Computed values

* orthorhombic manganese sulphate (space group #63): PBE+U (remark: other calculations of this phase find no net moment) net moment per formula unit 5.00 μB
* tetragonal intermetallic WNi15Al4 (space group #123): r2SCAN meta-GGA total magnetic moment per formula unit 2.03 μB
* CrV2NbN4 (space group R3m): DFT (PBEsol) (remark: another spin order may be lower) total spin moment 1.98 μB per formula unit
* trigonal intermetallic TiMo2 (space group #164): r2SCAN meta-GGA magnetic moment 0.00 μB per formula unit
* orthorhombic Ti6SiC4 (space group #63): r2SCAN meta-GGA total magnetic moment per formula unit 0.00 μB
* trigonal AlZnON (space group #156): r2SCAN meta-GGA magnetic moment per formula unit 0.00 μB
* orthorhombic barium lead vanadium oxide (BaPbVO4) (space group #63): r2SCAN meta-GGA (remark: another spin order may be lower) magnetic moment 1.00 μB/formula unit
* tetragonal copper palladium iron fluoride (CuPdFeF6) (space group #102): r2SCAN meta-GGA (remark: another spin order may be lower) total magnetic moment 3.38 μB/formula unit
* hexagonal CuSr2SiH (space group #194): r²SCAN+rVV10 magnetic moment 0.00 μB per formula unit
* orthorhombic MnSe2O5 (space group #60): r²SCAN+U magnetic moment 0.00 μB per formula unit
* trigonal intermetallic MnNi2Pt9 (space group #164): r2SCAN meta-GGA (remark: another spin order may be lower) total magnetic moment 7.88 μB per formula unit
* tetragonal ferrous fluoride (space group #136): DFT (PBEsol) (remark: not the ground state) net magnetic moment 4.00 μB/formula unit
* tetragonal intermetallic UNiGa5 (space group #123): r2SCAN meta-GGA (remark: not the ground state) total magnetic moment 2.22 μB/formula unit
* cubic tricobalt tetraoxide: r²SCAN+D4 (remark: in its own antiferromagnetic order) net moment per formula unit 0.00 μB
* trigonal scandium indium antimonide (ScInSb2) (space group #156): r²SCAN+rVV10 total spin moment per formula unit 0.00 μB
* triclinic intermetallic Ni3Al2 (space group #2): r2SCAN meta-GGA total spin moment 0.00 μB per formula unit
* ScNbMn2 (space group P4/mmm): r2SCAN meta-GGA (remark: another spin order may be lower) magnetic moment 3.85 μB/formula unit
* SrCeN2 (space group R-3m): r²SCAN+rVV10 total spin moment per formula unit 0.00 μB
* orthorhombic chromium iron boride (CrFeB2) (space group #38): r2SCAN meta-GGA net moment m per formula unit 2.81 μ_B
* tetragonal intermetallic HfTa2Fe (space group #123): DFT (PBE) (remark: another spin order may be lower) total spin moment per formula unit 0.55 μB
* monoclinic lithium cobalt tin oxide (Li3Co4SnO8) (space group #12): r2SCAN meta-GGA (remark: another spin order may be lower) total magnetic moment per formula unit 5.01 μB
* tetragonal intermetallic Pr5Os2Ag (space group #140): DFT (PBEsol) (remark: 4f moments left out) magnetic moment 0.00 μB/formula unit
* KCu2SbSe4 (space group I-42m): HSE06 hybrid DFT magnetic moment 0.00 μB per formula unit
* orthorhombic titanium nickel boride (TiNi2B4) (space group #71): r2SCAN meta-GGA total spin moment per formula unit 0.00 μB
* monoclinic CrP5O15 (space group #7): r²SCAN+U+rVV10 magnetic moment 0.00 μB/formula unit
* orthorhombic manganese bismuth antimonide (Mn2BiSb) (space group #62): r2SCAN meta-GGA total magnetic moment 7.71 μB/formula unit
* AgMnF3 (space group Pm-3m): MGGAC (remark: other calculations of this phase find no net moment) total magnetic moment 4.91 μB/formula unit
* LaCuO3 (space group R-3c): r2SCAN meta-GGA total spin moment 0.00 μB per formula unit
* monoclinic rubidium neptunium oxide (Rb5NpO5) (space group #12): r²SCAN+rVV10 magnetic moment 0.00 μB per formula unit
* monoclinic intermetallic Co2Ag2CuNi (space group #12): DFT (PBEsol) (remark: another spin order may be lower) magnetic moment 3.78 μB per formula unit
* cubic manganese rhodium copper antimonide (MnRhCuSb) (space group #216): r2SCAN meta-GGA net magnetic moment 4.19 μB/formula unit
* EuGdCuO4 (space group I4mm): r²SCAN+U+rVV10 total magnetic moment 0.00 μB/formula unit